Calculated properties

formula & space group & system & theory & remark & result \\
\hline
HgAs2S4 & P21/c & - & DFT-r2SCAN & - & V/N 25.9 Å3/atom \\
Ca1 O3 Pt1 & Cmcm & - & DFT-r2SCAN & - & electron m* (∥ a) 0.77 m0; electron m* (∥ b) 1.1 m0; c-axis electron effective mass 6.9 m0 \\
Be1 K4 P2 & R-3m & - & r2SCAN and r2SCAN+rVV10 & - & high-frequency dielectric constant 3.98; ionic part of the relative permittivity 3.61; n 1.99; Δn 0.199; below-gap reflectance 0.110; electronic polarizability 26.3 Å³ per formula unit \\
BaCd3Br8 & R-3m & - & r2SCAN+rVV10 & - & average electron effective mass 0.34 m0 \\
Ag1 Ca1 H6 Rh1 & F-43m & +1.5% uniaxial strain parallel to [001] & DFT (LDA) & - & mean electronic dielectric constant ε$_∞$ 5.776; direction-averaged n(0) 2.403; birefringence (n$_e$ − n$_o$) 0.011 \\
Ca1 Cl4 K1 Rb1 & I4mm & - & r2SCAN+rVV10 & - & DOS effective mass m$_d$* of the conduction band 0.47 m0; conduction-band effective DOS at 300 K 8e+18 cm^-3; CB1–CB2 separation 0.35 eV; hole effective mass m$_p$* 3.9 m0; density of states effective mass of holes 5.8 m0; valence-band effective DOS at 300 K 3.5e+20 cm^-3 \\
cadmoindite (CdIn$_2$S$_4$) & - & - & r2SCAN+rVV10 & - & net magnetic moment μ 0.00 Bohr magnetons per atom \\
WRu2Be & Fm-3m & - & DFT-r2SCAN & - & ⟨V$_{Bader}$⟩(W) 13.6 Å3; ⟨V$_{Bader}$⟩(Ru) 18.1 Å3; ⟨V$_{Bader}$⟩(Be) 2.8 Å3 \\
Ga1 O6 Pd1 Te1 & C2/c & at a temperature of 300 K & DFT-r2SCAN & - & cubic force at classical thermal amplitudes (% of harmonic) 14; Γ$_{4ph}$ as a percentage of Γ$_{total}$ for heat-carrying phonons 3; percentage of lattice thermal conductivity from wave-like tunnelling 2 \\
Sc4HfN4 & I4/m & - & DFT-r2SCAN & - & volumetric mass density 5.97 g/cm³; energy relative to the most stable decomposition products 58 meV atom⁻¹; atomization energy per atom 6.52 eV atom⁻¹; total density of states (TDOS) at E$_F$ 0.26 per eV per atom \\
SrGaGe & P-6m2 & - & DFT-r2SCAN & - & minimum gallium–germanium bond distance d$_{min}$ 2.46 angstrom; minimum strontium–gallium bond distance d$_{min}$ 3.41 angstrom \\
interface of Mg$_x$Zn$_{1-x}$O (x = 0.125) with Mg$_x$Zn$_{1-x}$O (x = 0.375) grown on ZnO(0001) & - & - & HSE06 + spin-orbit coupling & - & conduction band discontinuity ΔE$_c$ (positive if higher in the second layer) 0.375 eV; computed E$_g$(first layer) 2.743 eV; computed E$_g$(second layer) 3.341 eV \\
PtCu5Au6 & Immm & - & DFT-r2SCAN & - & PDOS(E$_F$) of platinum 5d orbitals per eV per atom of Pt 0.31; PDOS(E$_F$) of copper 3d orbitals per eV per atom of Cu 0.10; PDOS(E$_F$) of gold 5d orbitals per eV per atom of Au 0.095 \\
As1 Ga4 P3 & P-43m & - & DFT-r2SCAN & - & Fröhlich effective mass for holes 0.43 m0; electron Fröhlich mass 0.33 m0 \\
TiTaMn2 & P4/mmm & - & DFT-r2SCAN & - & imaginary part of the interband dielectric function at 3 eV 30; imaginary part of the interband dielectric function at 5 eV 18 \\
(114)-oriented Al1 Ga7 Mg4 N16 Sn4 surface & I-4 & - & DFT-r2SCAN & - & surface formation energy 1.92 J/m^2 \\
Ag6 Au5 Mg1 & C2/m & - & DFT-r2SCAN & - & density of states at the Fermi level 0.28 per eV per atom \\
InSe2 & - & neutral Se vacancy (next to 3 In) in a sheet, 24-atom cell & HSEsol & doubtful & CBM depth below vacuum 6.16 eV \\
P3$_1$21 BaZnO$_2$(0001)/P6$_3$mc ZnO(11-20) heterostructure & - & - & r2SCAN+rVV10 with HSE06 band edges & - & valence band discontinuity ΔE$_v$ (positive if higher in the film) 0.497 eV; conduction band discontinuity ΔE$_c$ (positive if higher in the film) 1.96 eV \\
Mg2 Sb2 Sr1 & P-3m1 & H at an interstitial site, optimal growth conditions for forming the defect & r2SCAN+rVV10 with HSE06 band edges & - & formation energy for E$_F$ in the middle of the band gap 1.47 eV \\
Cu1 Ni2 & P-3m1 & biaxially strained by -0.75% in the (0001) plane & PBEsol+DMFT & - & computed band gap 0.00 eV \\
Fe1 Nb1 O6 Rh1 & P4$_2$nm & - & r2SCAN+U & - & Néel temperature T$_N$ 138 K; mean-field critical temperature 179 K; Curie–Weiss temperature 101 K; magnon bandwidth 36 meV; spin-wave velocity v$_{sw}$ (maximum) 6.2 km s⁻¹; lowest magnon propagation speed 4.7 km s⁻¹ \\
C2 P1 S1 V4 & P-6m2 & - & DFT-r2SCAN & - & ε$_1$ at 633 nm 0.35; ε″(633 nm) 18 \\
I3 In1 Rb1 & P-1 & - & r2SCAN+rVV10 & - & valence-band separation E$_{v1}$ − E$_{v2}$ 0.30 eV \\